formula	space group	method	remark	result
O6Ti2W	P2_1/c, #14	r2SCAN+U	-	unit cell volume 391.7 Å³; number of atoms in the cell 36
Ag3Cu3Sn2	Pmm2	AM05	-	unit cell volume (8 atoms) 130.9 Å³
Se5TaW	C2/c, #15	PET-OMAD-S (machine-learned potential)	-	unit cell volume (Z = 4) 688.2 Å³
Mn2Ga3	P4/m	r2SCAN meta-GGA	-	unit cell volume 144.2 Å³; number of atoms in the cell 10; volume per atom 14.42 Å³
La2CrAl3	R-3m	r2SCAN meta-GGA	-	unit cell volume (hexagonal axes, Z = 3) 405.0 Å³
SnSb2S2Te2	R-3m	PET-OMAD-S (machine-learned potential)	-	unit cell volume (hexagonal axes) 548.9 Å³; number of formula units Z 3
WC-type NNb	-	GGA-PBEsol	-	unit cell volume (2 atoms) 21.28 Å³; volume per atom 10.64 Å³
Hg8S3Se3Te2	P3m1, #156	DFT-LDA	-	unit cell volume (16 atoms) 445.9 Å³
LaMoO6Ra2	Fm-3m, #225	PET-MAD-S 1.6 (machine-learned potential)	-	unit cell volume (40 atoms) 657.5 Å³; volume per atom 16.44 Å³
orthorhombic K2O4S	-	revTPSS	-	unit cell volume (Z = 4) 448.0 Å³
CuMn3Se4	R3m, #160	r2SCAN meta-GGA	-	unit cell volume (hexagonal axes, Z = 3) 475.4 Å³
I6LiZr3	P-1, #2	r2SCAN+D3	-	unit cell volume 633.8 Å³; number of formula units Z 2
Ag2S3	Fdd2, #43	PET-OMat-S (machine-learned potential)	doubtful: it relaxed to a cell whose proportions differ from the given one's by over 8%	unit cell volume 1020 Å³; number of formula units Z 8
Ag4In	R-3m, #166	PET-OMat-S (machine-learned potential)	-	unit cell volume (hexagonal axes) 287.4 Å³; number of atoms in the cell 15
TiCrMn	I4mm	SCAN	-	unit cell volume (6 atoms) 74.16 Å³
CrN2Ti	P3m1, #156	PET-OMat-S (machine-learned potential)	-	unit cell volume 45.61 Å³; number of atoms in the cell 4